Simulation summary

At the r²SCAN level, LaNiGaN [P4/nmm, tetragonal] shows a field gradient Vzz (N) of 1.50 ×10²¹ V/m², a field gradient's asymmetry (N) of 0.00, a quadrupole coupling size (N) of 0.740 MHz and a highest NQR line (N) of 0.555 MHz.
At the r²SCAN level, MnRhZn2 [I4/mmm, tetragonal] shows a field gradient Vzz (Zn) of -3.85 ×10²¹ V/m², a field gradient's asymmetry (Zn) of 0.00, a quadrupole coupling size (Zn) of 11.4 MHz and a highest NQR line (Zn) of 3.41 MHz.
At the r²SCAN level, Zr2TcTl [P4/mmm, tetragonal] shows a field gradient Vzz (Zr) of 1.73 ×10²¹ V/m², a field gradient's asymmetry (Zr) of 0.00, a quadrupole coupling size (Zr) of 7.37 MHz, a highest NQR line (Zr) of 2.21 MHz, a field gradient Vzz (Tc) of 9.24 ×10²¹ V/m² and a field gradient's asymmetry (Tc) of 0.00.
At the r2SCAN+rVV10 level, Li2TlVSe4 [I-42m, tetragonal] shows a field gradient Vzz (Li) of 0.145 ×10²¹ V/m², a field gradient's asymmetry (Li) of 0.00, a quadrupole coupling size (Li) of 0.140 MHz, a highest NQR line (Li) of 0.070 MHz, a field gradient Vzz (Tl) of 3.02 ×10²¹ V/m² and a field gradient's asymmetry (Tl) of 0.00.
At the r²SCAN level, Mn2WAl [P4/mmm] shows a field gradient Vzz (Mn) of -2.56 ×10²¹ V/m², a field gradient's asymmetry (Mn) of 0.60, a quadrupole coupling size (Mn) of 20.4 MHz, a highest NQR line (Mn) of 5.77 MHz, a field gradient Vzz (Al) of 1.23 ×10²¹ V/m² and a field gradient's asymmetry (Al) of 0.00.
According to r²SCAN, PbBi2O6 [P42/mnm] has a field gradient Vzz (Pb) of 19.7 ×10²¹ V/m², a field gradient's asymmetry (Pb) of 0.33, a field gradient Vzz (Bi) of 15.1 ×10²¹ V/m², a field gradient's asymmetry (Bi) of 0.46, a quadrupole coupling size (Bi) of 154 MHz and a highest NQR line (Bi) of 25.2 MHz.
At the r²SCAN level, PtGaCrO6 [P4_2nm, tetragonal] shows a field gradient Vzz (Ga) of 2.49 ×10²¹ V/m², a field gradient's asymmetry (Ga) of 0.53, a quadrupole coupling size (Ga) of 10.3 MHz, a highest NQR line (Ga) of 5.37 MHz, a field gradient Vzz (Cr) of -6.45 ×10²¹ V/m² and a field gradient's asymmetry (Cr) of 0.58.
According to r²SCAN, V4AuGeC2 [P-6m2, hexagonal] has a field gradient Vzz (Ge) of -18.6 ×10²¹ V/m², a field gradient's asymmetry (Ge) of 0.00, a quadrupole coupling size (Ge) of 88.4 MHz, a highest NQR line (Ge) of 14.7 MHz and a field gradient's asymmetry (C) of 0.00.
At the r²SCAN level, BaIr2P2 [P3_221, trigonal] shows a field gradient Vzz (Ba) of 6.67 ×10²¹ V/m², a field gradient's asymmetry (Ba) of 0.66, a quadrupole coupling size (Ba) of 38.0 MHz, a highest NQR line (Ba) of 20.4 MHz, a field gradient Vzz (P) of -2.01 ×10²¹ V/m² and a field gradient's asymmetry (P) of 0.58.
According to r2SCAN+U, SrAgPuCl6 [P-31c, trigonal] has a field gradient Vzz (Ag) of 1.23 ×10²¹ V/m², a field gradient's asymmetry (Ag) of 0.60, a field gradient Vzz (Sr) of 2.91 ×10²¹ V/m², a field gradient's asymmetry (Sr) of 0.03, a quadrupole coupling size (Sr) of 21.5 MHz and a highest NQR line (Sr) of 3.58 MHz.
According to r²SCAN, CaPt2Al3 [C2/m, monoclinic] has a field gradient Vzz (Ca) of 2.15 ×10²¹ V/m², a field gradient's asymmetry (Ca) of 0.04, a quadrupole coupling size (Ca) of 2.12 MHz and a highest NQR line (Ca) of 0.454 MHz.
At the r²SCAN level, NaLiHfF6 [P-31c] shows a field gradient Vzz (F) of 2.68 ×10²¹ V/m² and a field gradient's asymmetry (F) of 0.80.
At the r2SCAN+rVV10 level, LaSnSe [I4/mmm, tetragonal] shows a field gradient Vzz (Se) of -4.58 ×10²¹ V/m² and a field gradient's asymmetry (Se) of 0.00.
At the r2SCAN+U level, Y2MgCrO6 [P-1, triclinic] shows a field gradient Vzz (Y) of -8.62 ×10²¹ V/m², a field gradient's asymmetry (Y) of 0.48, a field gradient Vzz (Mg) of 1.01 ×10²¹ V/m², a field gradient's asymmetry (Mg) of 0.62, a quadrupole coupling size (Mg) of 4.86 MHz and a highest NQR line (Mg) of 1.37 MHz.
According to r²SCAN, TlZnInF6 [Imma, orthorhombic] has a field gradient Vzz (Tl) of -14.0 ×10²¹ V/m², a field gradient's asymmetry (Tl) of 0.29, a field gradient Vzz (Zn) of -3.58 ×10²¹ V/m², a field gradient's asymmetry (Zn) of 0.18, a quadrupole coupling size (Zn) of 10.6 MHz and a highest NQR line (Zn) of 3.15 MHz.
According to r²SCAN, Ba2SnTaO6 [I4/m] has a field gradient Vzz (Ta) of 1.12 ×10²¹ V/m², a field gradient's asymmetry (Ta) of 0.00, a quadrupole coupling size (Ta) of 85.8 MHz and a highest NQR line (Ta) of 18.4 MHz.
According to r²SCAN, Sr2Pt3AuZn4 [P-4m2, tetragonal] has a field gradient Vzz (Sr) of -0.91 ×10²¹ V/m², a field gradient's asymmetry (Sr) of 0.76, a quadrupole coupling size (Sr) of 6.70 MHz and a highest NQR line (Sr) of 1.06 MHz.
According to r²SCAN, BaAu2F8 [I422, tetragonal] has a field gradient Vzz (Ba) of -3.06 ×10²¹ V/m², a field gradient's asymmetry (Ba) of 0.00, a quadrupole coupling size (Ba) of 17.5 MHz, a highest NQR line (Ba) of 8.74 MHz, a field gradient Vzz (F) of 22.0 ×10²¹ V/m² and a field gradient's asymmetry (F) of 0.03.
According to r²SCAN, HfZr2Ni4Sb4 [I-42m, tetragonal] has a field gradient Vzz (Hf) of -1.29 ×10²¹ V/m², a field gradient's asymmetry (Hf) of 0.00, a quadrupole coupling size (Hf) of 105 MHz, a highest NQR line (Hf) of 22.5 MHz, a field gradient Vzz (Zr) of -1.01 ×10²¹ V/m² and a field gradient's asymmetry (Zr) of 0.00.
According to r2SCAN+rVV10, BaCaS2 [P6_3/mmc, hexagonal] has a field gradient Vzz (Ba) of -12.0 ×10²¹ V/m², a field gradient's asymmetry (Ba) of 0.00, a quadrupole coupling size (Ba) of 68.3 MHz, a highest NQR line (Ba) of 34.1 MHz, a field gradient Vzz (Ca) of 0.57 ×10²¹ V/m² and a field gradient's asymmetry (Ca) of 0.00.
At the r2SCAN+rVV10 level, La3CoTe [P63/m] shows a field gradient Vzz (La) of -4.45 ×10²¹ V/m², a field gradient's asymmetry (La) of 0.70, a quadrupole coupling size (La) of 22.2 MHz, a highest NQR line (La) of 4.50 MHz, a field gradient Vzz (Co) of -4.85 ×10²¹ V/m² and a field gradient's asymmetry (Co) of 0.01.
According to r²SCAN, Ti2FeCo3 [P-3m1, trigonal] has a field gradient Vzz (Ti) of 0.76 ×10²¹ V/m², a field gradient's asymmetry (Ti) of 0.00, a quadrupole coupling size (Ti) of 4.52 MHz, a highest NQR line (Ti) of 0.969 MHz, a field gradient Vzz (Fe) of -0.77 ×10²¹ V/m² and a field gradient's asymmetry (Fe) of 0.00.
According to r²SCAN, Ca2Cu2In [C2/c] has a field gradient Vzz (Ca) of 1.49 ×10²¹ V/m², a field gradient's asymmetry (Ca) of 0.57, a quadrupole coupling size (Ca) of 1.47 MHz, a highest NQR line (Ca) of 0.305 MHz, a field gradient Vzz (Cu) of 5.53 ×10²¹ V/m² and a field gradient's asymmetry (Cu) of 0.09.
According to r2SCAN+rVV10, RbBaAg2Te4 [I4mm, tetragonal] has a field gradient Vzz (Ba) of 2.21 ×10²¹ V/m², a field gradient's asymmetry (Ba) of 0.00, a quadrupole coupling size (Ba) of 12.6 MHz and a highest NQR line (Ba) of 6.31 MHz.
According to r²SCAN, Sc2CuGe2 [P4/mbm] has a field gradient Vzz (Sc) of -2.01 ×10²¹ V/m², a field gradient's asymmetry (Sc) of 0.66, a quadrupole coupling size (Sc) of 10.7 MHz, a highest NQR line (Sc) of 2.19 MHz, a field gradient Vzz (Cu) of -1.44 ×10²¹ V/m² and a field gradient's asymmetry (Cu) of 0.00.
According to r2SCAN+U, Ac4CuO7 [C2/m, monoclinic] has a field gradient Vzz (Cu) of 5.07 ×10²¹ V/m², a field gradient's asymmetry (Cu) of 0.07, a quadrupole coupling size (Cu) of 27.0 MHz and a highest NQR line (Cu) of 13.5 MHz.
According to r²SCAN, LiAcTeO5 [C2/c] has a field gradient Vzz (Te) of 19.3 ×10²¹ V/m² and a field gradient's asymmetry (Te) of 0.02.
According to r²SCAN, Mg3Rh2Au [Cmmm, orthorhombic] has a field gradient Vzz (Rh) of 0.64 ×10²¹ V/m² and a field gradient's asymmetry (Rh) of 0.56.
According to r2SCAN+rVV10, CsNaTl2Br8 [I-4, tetragonal] has a field gradient Vzz (Cs) of -0.42 ×10²¹ V/m², a field gradient's asymmetry (Cs) of 0.00, a quadrupole coupling size (Cs) of 0.035 MHz, a highest NQR line (Cs) of 0.007 MHz, a field gradient Vzz (Na) of 0.24 ×10²¹ V/m² and a field gradient's asymmetry (Na) of 0.00.
According to r2SCAN+rVV10, CsLiBeCl4 [P2_1/m, monoclinic] has a field gradient Vzz (Cs) of 1.88 ×10²¹ V/m², a field gradient's asymmetry (Cs) of 0.70, a quadrupole coupling size (Cs) of 0.156 MHz, a highest NQR line (Cs) of 0.032 MHz, a field gradient Vzz (Li) of -0.017 ×10²¹ V/m² and a field gradient's asymmetry (Li) of 0.98.
At the r²SCAN level, TaRu2Zn [P4/mmm, tetragonal] shows a field gradient Vzz (Ta) of 6.04 ×10²¹ V/m², a field gradient's asymmetry (Ta) of 0.00, a quadrupole coupling size (Ta) of 463 MHz, a highest NQR line (Ta) of 99.2 MHz, a field gradient Vzz (Ru) of -6.58 ×10²¹ V/m² and a field gradient's asymmetry (Ru) of 0.00.
At the r²SCAN level, MgNiPt6 [P4/mmm, tetragonal] shows a field gradient Vzz (Mg) of 0.17 ×10²¹ V/m², a field gradient's asymmetry (Mg) of 0.96, a quadrupole coupling size (Mg) of 0.834 MHz, a highest NQR line (Mg) of 0.222 MHz and a field gradient Vzz (Ni) of -9.13 ×10²¹ V/m².